1. Ba3Al3P5 (space group R-3c), electrons: r²SCAN with spin–orbit coupling Seebeck coefficient at 300 K (doping 1e+18 per cm³) -612 μV/K, Seebeck coefficient at 300 K (doping 1e+19 per cm³) -414 μV/K, Seebeck coefficient at 300 K (doping 1e+20 per cm³) -218 μV/K, Seebeck coefficient at 300 K (doping 1e+21 per cm³) -41 μV/K